Cu2FeBr6 (C2/c) / r2SCAN+U+rVV10 / nearest neighbours (Cu–Br) 2.36 Å / nearest neighbours (Fe–Br) 2.36 Å
palmierite-type barium orthovanadate, electrons as charge carriers / HSE06+SOC / Seebeck coefficient at 600 K (doping 1e+18 per cm³) -749 μV/K / Seebeck coefficient at 600 K (doping 1e+19 per cm³) -550 μV/K / Seebeck coefficient at 600 K (doping 1e+20 per cm³) -352 μV/K / Seebeck coefficient at 600 K (doping 1e+21 per cm³) -158 μV/K
2H-WS2 (P63/mmc), Cl on S's site next to Nb on W's site / hybrid DFT (HSE06) / net spin moment (charge 0) 0 μB
Y3Cu2CmO8 (#99) / hybrid DFT (HSE06) / calculated band gap 2.07 eV
RbErO2(10-11) with a La2Si2O7(001) overlayer / r2SCAN+rVV10 / work of separation 1.27 J/m² / shortest distance across 2.27 Å
CaAg (#63) / DFT (r2SCAN) / interband ε2 (0.5 eV) 37 / interband ε2 (0.75 eV) 46 / interband ε2 (1 eV) 24 / interband ε2 (1.25 eV) 16 / interband ε2 (1.5 eV) 13 / interband ε2 (2 eV) 8.6
Ag3(NO3)2(N3) (#36) / DFT (r2SCAN) / switching barrier upper bound 794 meV/atom / polar well depth upper bound 31.0 meV/atom / non-polar reference's energy above the crystal 31.0 meV/atom
Mg2YSi2 (#139) / PET-OMat-S (machine-learned potential) / energy of formation -0.37 eV/atom
Fr3Be2F8 (#166) / hybrid DFT (HSE06) / calculated gap of one spin 9.08 eV
Fe3Co2NiSi2 (#38) / DFT (r2SCAN) / density 7.44 g/cm³ / energy above competing phases 190 meV/atom / cohesive energy 4.87 eV/atom / states at Fermi level 0.51 per eV per atom
copper iron tin sulfide (#42) / DFT-PBEsol / density 4.692 g/cm³ / mean distance to the nearest neighbour 2.279 Å / lattice constant a 7.603 Å / lattice constant b 7.613 Å / lattice constant c 10.52 Å / mean distance from the Cu site to its 4 nearest neighbours 2.271 Å; vs measured: Cu2FeSnS4 (stannite, I-42m): density 4.5 g/cm³
ZrZnSb2 (Amm2) / DFT (r2SCAN) / unscreened plasma energy of free electrons 5.03 eV / least unscreened plasma energy over polarisations 4.05 eV / lowest plasmon 16.24 eV / sunlight absorbed by an opaque piece 44 % / daylight through a 10 nm film 22 % / width of hyperbolic range 0.00 eV